Experiment gives CsBr (Pm-3m) a standard entropy of 113.1 J/(mol K) (298 K). CsBr in P63/mmc (P63/mmc symmetry prior to optimization) was studied in r2SCAN, where its 298.15 K entropy equals 116.22 J/(mol K).